* LiBa₂Ag₃Bi₄ (No. 99): DFT-r2SCAN volume 29.0 Å3/atom
* wurtzite GaN (P63mc), In on Ga's site next to a vacancy of Ga: DFT-HSE06 (remark: In_Ga–v_Ga can rearrange into a lower defect) pair binding energy (positive if bound) for E_F = E_v + E_g/2 0.07 eV, pair binding energy (positive if bound) for n-type limit, E_F = E_c 0.03 eV, pair binding energy (positive if bound) for neutral defects 0.01 eV
* ScHfN₂ (No. 166): RPA@r²SCAN ΔE relative to P4/mmm 6.92 meV per atom
* BaSrAg₂P₂ (No. 164): r²SCAN + SOC (remark: The undoped crystal's own electrons and holes change the coefficient by 10 μV/K or more up to 10¹⁹ per cm³ at 600 K and up to 10¹⁹ at 900 K, and the second set's often at heavier doping and lower temperature too. Those values hang on the gap, and on giving electrons and holes the same relaxation time. r2SCAN usually makes a gap too narrow. HSE06 gives these bands a gap of 0.72 eV) intrinsic electron or hole concentration at 300 K 1.5e+16 cm^-3, intrinsic electron or hole concentration at 600 K 1.8e+18 cm^-3, intrinsic electron or hole concentration at 900 K 1.2e+19 cm^-3
* LaSbS₂F₂ (No. 31): HSE06+D3(BJ) m_e* 0.55 m0
* Zr₅Pb₃ (No. 193), magnesium-for-lead substitution (Mg_Pb), site fraction 1/12: DFT-r2SCAN length of lattice vector a 8.624 angstrom, c-axis length 5.862 angstrom, average bond length at the dopant site (11 nearest neighbors) 3.102 angstrom, atomic volume change ΔΩ/Ω_0 -0.336 %
* WOBr₄ (No. 79), bromine vacancy (V_Br), in equilibrium with the competing phases the host would decompose into: r²SCAN+rVV10 with HSE06 band edges (remark: further charges may be stable) defect formation energy of the +1 charge state for E_F at the valence band edge -0.51 eV
* Cs₂TlPaS₄ (No. 10): r²SCAN+rVV10 modulus of rigidity 18.0 GPa, Young's modulus of elasticity 45.8 GPa, Poisson coefficient 0.27, density 5.39 g cm⁻³, bulk modulus of elasticity 33.2 GPa, universal anisotropy index (5G_V/G_R + K_V/K_R − 6) 0.60
* Ba₃MgSi₂ (No. 72): r²SCAN shifted to the HSE06 gap calculated E_onset − E_g 0.20 eV, energy at which direct absorption first reaches 10 per micrometre 1.17 eV, coefficient of direct absorption for 589 nm light 65 per μm, maximum theoretical PV efficiency for a 0.5-micrometer-thick absorber (direct absorption only) 11.3 %
* Ag₅BS₄ (No. 59): DFT-r2SCAN modulus of rigidity 17.6 GPa, Young's modulus of elasticity 48.3 GPa, Poisson coefficient 0.37, density 6.10 g cm⁻³, bulk modulus of elasticity 59.6 GPa, universal anisotropy index (5G_V/G_R + K_V/K_R − 6) 0.70
* ordered CdTe₀.₂₅Se₀.₇₅(122) surface (No. 25): r²SCAN+rVV10 E_surf 0.44 J m-2
* P3̄m1 PtSe₂ (0001) deposited on P4̄m2 AlInAs₂ (100) [zincblende (110)]: r²SCAN+rVV10 (remark: this method failed a lab check: work of separation) ideal work of separation (W_sep) 0.306 J m-2